Computed values

At the r²SCAN level, BaH2O2 (space group No. 14) shows a ⟨q_Bader⟩(Ba) of 1.62 e, a ⟨q_Bader⟩(O) of -1.36 e and a ⟨q_Bader⟩(H) of 0.55 e. According to r²SCAN, PbPdSi(P2O7)2 (space group P21/m) has a ⟨q_Bader⟩(Pb) of 1.57 e, a ⟨q_Bader⟩(Pd) of 1.02 e, a ⟨q_Bader⟩(Si) of 3.39 e, a ⟨q_Bader⟩(P) of 3.89 e and a ⟨q_Bader⟩(O) of -1.54 e. According to r²SCAN, Ag2Mg10Y (space group No. 69) has a ⟨q_Bader⟩(Y) of 1.37 e, a ⟨q_Bader⟩(Mg) of 0.86 e and a ⟨q_Bader⟩(Ag) of -2.82 e. At the r²SCAN level, AuCY3 (space group No. 62) shows a ⟨q_Bader⟩(Y) of 1.65 e, a ⟨q_Bader⟩(Au) of -2.57 e and a ⟨q_Bader⟩(C) of -2.38 e. According to r²SCAN+rVV10, As3GeLa6S2 (space group No. 12) has a ⟨q_Bader⟩(La) of 1.64 e, a ⟨q_Bader⟩(Ge) of -1.79 e, a ⟨q_Bader⟩(As) of -1.71 e and a ⟨q_Bader⟩(S) of -1.45 e. At the r²SCAN level, B4CrMn2 (space group No. 71) shows a ⟨q_Bader⟩(Cr) of 1.11 e, a ⟨q_Bader⟩(Mn) of 0.72 e and a ⟨q_Bader⟩(B) of -0.64 e. According to r²SCAN, Mn3MoPt12 (space group No. 123) has a ⟨q_Bader⟩(Mo) of 1.29 e, a ⟨q_Bader⟩(Mn) of 1.12 e and a ⟨q_Bader⟩(Pt) of -0.39 e. According to r²SCAN, BaIr4Se8 (space group C2/m) has a ⟨q_Bader⟩(Ba) of 1.45 e, a ⟨q_Bader⟩(Ir) of 0.26 e and a ⟨q_Bader⟩(Se) of -0.31 e. According to r²SCAN, Sr2Ru2GeSi (space group P4mm) has a ⟨q_Bader⟩(Sr) of 1.28 e, a ⟨q_Bader⟩(Ru) of -0.83 e, a ⟨q_Bader⟩(Ge) of -0.67 e and a ⟨q_Bader⟩(Si) of -0.24 e. According to r²SCAN, Mg4PtRhSi2 (space group No. 187) has a ⟨q_Bader⟩(Mg) of 1.56 e, a ⟨q_Bader⟩(Rh) of -2.84 e, a ⟨q_Bader⟩(Pt) of -3.08 e and a ⟨q_Bader⟩(Si) of -0.15 e. At the r²SCAN level, Al11MnY (space group No. 12) shows a ⟨q_Bader⟩(Y) of 1.57 e, a ⟨q_Bader⟩(Mn) of -1.39 e and a ⟨q_Bader⟩(Al) of -0.02 e. According to r²SCAN, IrPtSi4 (space group No. 141) has a ⟨q_Bader⟩(Ir) of -2.09 e, a ⟨q_Bader⟩(Pt) of -2.01 e and a ⟨q_Bader⟩(Si) of 1.03 e. According to r²SCAN, CsCl-type BeTi has a ⟨q_Bader⟩(Ti) of 0.96 e and a ⟨q_Bader⟩(Be) of -0.96 e. According to r²SCAN+rVV10, AcK2ScTe4 (space group No. 10) has a ⟨q_Bader⟩(K) of 0.79 e, a ⟨q_Bader⟩(Sc) of 1.74 e, a ⟨q_Bader⟩(Ac) of 1.89 e and a ⟨q_Bader⟩(Te) of -1.30 e. According to r²SCAN, BiF6K (space group No. 206) has a ⟨q_Bader⟩(K) of 0.93 e, a ⟨q_Bader⟩(Bi) of 3.03 e and a ⟨q_Bader⟩(F) of -0.66 e. According to r²SCAN, Hf2Sc2Zr (space group No. 63) has a ⟨q_Bader⟩(Sc) of 0.75 e, a ⟨q_Bader⟩(Hf) of -0.55 e and a ⟨q_Bader⟩(Zr) of -0.33 e.